{"formula": "rhombohedral CdGa4As4Se", "sg": "R3m, No. 160", "case": "Ga vacancy, Wyckoff site 3a, x = 0, y = 0, z = 0.2", "xc": "r2SCAN with HSE06 band edges", "remark": "further charges may be stable", "zero-phonon energy for hole capture at a centre of charge 0 [eV]": 0.65, "reorganisation energy λ for hole capture by a centre of charge 0 [eV]": 0.51, "avg. phonon energy (h⁺ capture at q = 0) [meV]": 12, "Huang–Rhys factor (lower bound) for hole capture in the 0 charge state": 41.9, "classical barrier ΔEb for non-radiative hole capture in the 0 charge state [eV]": 0.01}
{"formula": "Cu9Mg2InSn4Te16", "sg": "P-4", "xc": "r2SCAN", "bulk modulus K [GPa]": 49}
{"formula": "orthorhombic Sc6NbIn5", "sg": "Cmmm, No. 65", "xc": "r2SCAN", "Bader volume averaged over Sc sites [Å³]": 13.0, "Bader volume averaged over Nb sites [Å³]": 29.0, "Bader volume averaged over In sites [Å³]": 31.3}
{"formula": "trigonal Cs3LaNb2O8", "sg": "P-3m1, No. 164", "xc": "HSE06", "calculated smallest direct gap [eV]": 5.99, "calculated band gap with SOC [eV]": 5.88}
{"formula": "6H-rubidium magnesium fluoride", "xc": "r2SCAN", "C11 [GPa]": 116, "C12 [GPa]": 38.1, "C13 [GPa]": 36.5, "C33 [GPa]": 133, "C44 [GPa]": 37.8}
{"formula": "K3Ag2CeCl9", "sg": "P-3m1", "xc": "r2SCAN+rVV10 shifted to the HSE06 gap", "RI (long-wavelength limit)": 2.22, "electronic part of the relative permittivity (εel)": 4.91, "refractive index n (λ = 589 nm)": 1.20, "long-wavelength birefringence": 0.139, "optical anisotropy Δn (589 nm)": 0.125, "absorption threshold for vertical transitions at α = 1 μm⁻¹ [eV]": 1.41}
{"formula": "BaPt2Zn3", "sg": "P6/mmm", "xc": "r2SCAN", "zz component of the Ba electric-field-gradient tensor in its principal axis system [×10²¹ V/m²]": 31.1, "quadrupole asymmetry parameter for barium": 0.00, "magnitude of CQ(Ba) [MHz]": 178, "highest nuclear quadrupole resonance frequency of barium [MHz]": 88.9, "zz component of the Zn electric-field-gradient tensor in its principal axis system [×10²¹ V/m²]": 9.73, "quadrupole asymmetry parameter for zinc": 0.34}
{"formula": "rhombohedral AuBiS2", "sg": "R-3m, No. 166", "xc": "PBEsol", "lowest q = 0 optical phonon frequency ν_opt (minus sign if imaginary) [1/cm]": 53.76}
{"formula": "orthorhombic Cd3Hg2S4Te", "sg": "Imm2, No. 44", "case": "P = 2 GPa", "xc": "N12", "remark": "doubtful: the gap is so narrow that the bands may be crossed or inverted", "calculated minimum direct band gap [eV]": 0.152}
{"formula": "BiZnIn2O6", "sg": "R3", "xc": "r2SCAN", "C11 [GPa]": 260, "C12 [GPa]": 142, "C13 [GPa]": 106, "C33 [GPa]": 192, "C44 [GPa]": 50.0, "C14 [GPa]": 7.6}
{"formula": "BaSr3Ga2", "sg": "Pmc21", "xc": "r2SCAN", "total magnetic moment per atom [μ_B/atom]": 0.00}
{"formula": "melt-quenched amorphous SbTeSe3", "xc": "r2SCAN+rVV10", "remark": "a learned potential made the glass", "dens. [g/cm³]": 5.22}
{"formula": "La2MgNiO6", "sg": "R-3", "case": "Al on Mg's site", "xc": "r2SCAN with HSE06 band edges", "remark": "further charges may be stable", "(+/0) donor level above the valence band [eV]": 2.08, "donor ionization energy (+/0) [eV]": 0.59}
{"formula": "triclinic RbZnBP2O8", "sg": "P-1, No. 2", "xc": "r2SCAN", "√⟨u_a²⟩ of Rb at 298 K [Å]": 0.155, "rms displacement of Rb along the b axis at 298 K [Å]": 0.170, "√⟨u_c²⟩ of Rb at 298 K [Å]": 0.176, "√⟨u_a²⟩ of Zn at 298 K [Å]": 0.107, "rms displacement of Zn along the b axis at 298 K [Å]": 0.107, "√⟨u_c²⟩ of Zn at 298 K [Å]": 0.101}
{"formula": "AgInTeSe", "sg": "Cc", "case": "holes", "xc": "r2SCAN + spin-orbit coupling", "remark": "The undoped crystal's own electrons and holes change the coefficient by 10 μV/K or more up to 10¹⁸ per cm³ at 600 K and up to 10¹⁹ at 900 K, and the second set's often at heavier doping and lower temperature too. Those values, of which some even have their sign reversed, hang on the gap, and on giving electrons and holes the same relaxation time. r2SCAN usually makes a gap too narrow. HSE06 gives these bands a gap of 0.81 eV", "S at carrier concentration 1e+18 cm⁻³ and T = 600 K [μV K⁻¹]": 334, "S at carrier concentration 1e+19 cm⁻³ and T = 600 K [μV K⁻¹]": 367, "S at carrier concentration 1e+20 cm⁻³ and T = 600 K [μV K⁻¹]": 202, "S at carrier concentration 1e+21 cm⁻³ and T = 600 K [μV K⁻¹]": 84}
{"formula": "Ca2O2Cl3", "sg": "C2/m", "xc": "MACE-MPA-0 (machine-learned potential)", "remark": "doubtful: it relaxed to a cell whose proportions differ from the given one's by over 8%", "volume [Å3/atom]": 22.5}
{"formula": "monoclinic NaLiPb2S3", "sg": "Cm, No. 8", "xc": "HSE06", "volume [Å3/atom]": 26.3}
{"formula": "monoclinic Y4GeBi2Se", "sg": "P2/m, No. 10", "xc": "r2SCAN+rVV10", "zz component of the Ge electric-field-gradient tensor in its principal axis system [×10²¹ V/m²]": -0.99, "quadrupole asymmetry parameter for germanium": 0.30, "magnitude of CQ(Ge) [MHz]": 4.70, "highest nuclear quadrupole resonance frequency of germanium [MHz]": 0.778, "zz component of the Se electric-field-gradient tensor in its principal axis system [×10²¹ V/m²]": 2.76, "quadrupole asymmetry parameter for selenium": 0.96}
{"formula": "monoclinic silver indium diphosphate", "sg": "P2_1/c, No. 14", "xc": "r2SCAN", "mean Bader charge on silver atoms [e]": 0.76, "mean Bader charge on indium atoms [e]": 2.15, "mean Bader charge on phosphorus atoms [e]": 3.88, "mean Bader charge on oxygen atoms [e]": -1.53}
{"formula": "Ta", "sg": "Im-3m", "expt.": "a = 3.303 Å (293 K, X-ray diffraction)", "xc": "OFR2", "unit-cell edge length a [Å]": 3.285}
{"formula": "monoclinic Na3Sc2RhO6", "sg": "C2/m, No. 12", "xc": "r2SCAN", "CBM effective mass [m₀]": 4.10}
{"formula": "Ag4PdCu3", "sg": "C2/m", "xc": "EAM (force field)", "polycrystalline shear modulus in the Voigt-Reuss-Hill approximation [GPa]": 37.87, "VRH Young's modulus [GPa]": 103.1, "Voigt-Reuss-Hill Poisson ratio ν_VRH": 0.361, "longitudinal wave velocity of the polycrystalline aggregate [km s⁻¹]": 4.176, "S-wave velocity of the polycrystalline material [km s⁻¹]": 1.946, "Debye temperature from elastic wave velocities [K]": 263.8}
{"formula": "orthorhombic Ba3Al2Ge2", "sg": "Immm, No. 71", "xc": "r2SCAN", "plasma energy ħω_p [eV]": 2.1, "root mean square electron velocity on the Fermi surface [×10⁶ m/s]": 0.36, "density of states at the Fermi level for both spins [per eV per atom]": 0.40, "total e–ph coupling constant": 0.35, "transport electron-phonon coupling constant": 0.37, "energy below which phonons contribute 50% of the transport coupling constant λtr [meV]": 12}
{"formula": "CaLa4Y3S8", "sg": "R-3m", "xc": "r2SCAN", "ρλ along the worst axis [×10⁻¹⁶ Ω m²]": 16.5}
{"formula": "tetragonal cadmium borohydride", "sg": "P4_2nm, No. 102", "xc": "r2SCAN", "excess energy of the non-polar reference phase over the polar crystal [meV atom⁻¹]": 488}
{"formula": "trigonal ScHf2N3", "sg": "P-3m1, No. 164", "xc": "r2SCAN", "heat of formation [eV atom⁻¹]": -2.04}
{"formula": "PdAgNiSn2", "sg": "P3m1", "xc": "r2SCAN", "lowest q = 0 optical phonon frequency ν_opt (minus sign if imaginary) [1/cm]": 87.07}
{"formula": "melt-quenched amorphous Al–Si–O–N (23.2 at.% Al, 18.3 at.% Si, 32.8 at.% O and 25.7 at.% N)", "xc": "r2SCAN+rVV10", "remark": "a learned potential made the glass", "optical dielectric constant": 3.29, "static dielectric constant κ": 8.21}
{"formula": "tetragonal Rb2VF4", "sg": "I4/mmm, No. 139", "case": "-1% (001) biaxial strain", "xc": "MACE-MPA-0+D3(BJ) (machine-learned potential)", "volume [Å3/atom]": 17.6}
{"formula": "trigonal Sr2Zn2O2SeS", "sg": "P3m1, No. 156", "case": "substitutional N impurity at the Se site, at the chemical potential limit most favorable to the defect", "xc": "r2SCAN with HSE06 band edges", "remark": "further charges may be stable", "formation energy with the Fermi level at midgap [eV]": 2.04}
{"formula": "rhombohedral KTl2UBr6", "sg": "R3, No. 146", "xc": "r2SCAN+U", "E(VB) − E(VB−1) in the spin channel of the valence-band maximum [eV]": 0.00, "energy distance to the opposite-spin VBM [eV]": 1.96}
{"formula": "TlDyTe2", "sg": "R-3m", "xc": "r2SCAN+rVV10", "minimum site-exchange energy of two unlike atoms [eV]": 1.93}